DFT results

Ti₃Dy₂Si₄ (P4₁2₁2); r²SCAN; real part ε_1 of the complex permittivity for 633 nm light 4.9; imaginary part of the relative permittivity at 633 nm 17
SnPdNiY (F4̄3m); r²SCAN; real part ε_1 of the complex permittivity for 633 nm light -4.6; imaginary part of the relative permittivity at 633 nm 17
Nb12Al3Sb (Pmmm); r²SCAN; real part ε_1 of the complex permittivity for 633 nm light 0.10; imaginary part of the relative permittivity at 633 nm 27
Ag₆LaSi₂ (P4/mmm); r²SCAN; real part ε_1 of the complex permittivity for 633 nm light -4.1; imaginary part of the relative permittivity at 633 nm 14
AgMg₆La₂ (C2/m); r²SCAN; real part ε_1 of the complex permittivity for 633 nm light -9.6; imaginary part of the relative permittivity at 633 nm 20
Pt₄Pd₃Mo₂ (C2/m); r²SCAN; real part ε_1 of the complex permittivity for 633 nm light 14; imaginary part of the relative permittivity at 633 nm 47
Pd₂NdSi (Pnma); r²SCAN; real part ε_1 of the complex permittivity for 633 nm light -0.43; imaginary part of the relative permittivity at 633 nm 21
In₃Hf₂Mg₃ (Pmmm); r²SCAN; real part ε_1 of the complex permittivity for 633 nm light 2.9; imaginary part of the relative permittivity at 633 nm 25
In₄SbTe₃ (I4/mmm); r2SCAN+rVV10; real part ε_1 of the complex permittivity for 633 nm light 10; imaginary part of the relative permittivity at 633 nm 18
CaGa2Sb2 (P63/mmc); r2SCAN+rVV10; real part ε_1 of the complex permittivity for 633 nm light 23; imaginary part of the relative permittivity at 633 nm 7.3
Pt₅Fe₄ (I4/mmm); r²SCAN; real part ε_1 of the complex permittivity for 633 nm light -5.6; imaginary part of the relative permittivity at 633 nm 33
ScZnGa6 (Cmmm); r²SCAN; real part ε_1 of the complex permittivity for 633 nm light -30; imaginary part of the relative permittivity at 633 nm 35
Yb5Ag3 (I4/mcm); r²SCAN; real part ε_1 of the complex permittivity for 633 nm light -11; imaginary part of the relative permittivity at 633 nm 14
Al₂PtHf (Cmcm); r²SCAN; real part ε_1 of the complex permittivity for 633 nm light -0.08; imaginary part of the relative permittivity at 633 nm 24
Ni₃Ta₂B₂ (Cmmm); r²SCAN; real part ε_1 of the complex permittivity for 633 nm light -1.4; imaginary part of the relative permittivity at 633 nm 25
AgZn8 (C2/m); r²SCAN; real part ε_1 of the complex permittivity for 633 nm light -18; imaginary part of the relative permittivity at 633 nm 40
La8PTe4S3 (R-3m); r2SCAN+rVV10; real part ε_1 of the complex permittivity for 633 nm light 0.43; imaginary part of the relative permittivity at 633 nm 2.6
Y2IrGe (P21/m); r²SCAN; real part ε_1 of the complex permittivity for 633 nm light -0.79; imaginary part of the relative permittivity at 633 nm 15
RhAg₆F₈ (R3̄m); r²SCAN; real part ε_1 of the complex permittivity for 633 nm light 3.5; imaginary part of the relative permittivity at 633 nm 1.8
Pd₂RhSc₄ (R3̄m); r²SCAN; real part ε_1 of the complex permittivity for 633 nm light -2.9; imaginary part of the relative permittivity at 633 nm 13
Zn₂Cu₆Pt (C2/m); r²SCAN; real part ε_1 of the complex permittivity for 633 nm light -13; imaginary part of the relative permittivity at 633 nm 7.9
CaP₅ (P2₁/m); r²SCAN; real part ε_1 of the complex permittivity for 633 nm light 8.5; imaginary part of the relative permittivity at 633 nm 6.8
Sn₄Sr (Cmcm); r²SCAN; real part ε_1 of the complex permittivity for 633 nm light -22; imaginary part of the relative permittivity at 633 nm 20
Ni₃La₂Si₆ (Cmmm); r²SCAN; real part ε_1 of the complex permittivity for 633 nm light 4.5; imaginary part of the relative permittivity at 633 nm 17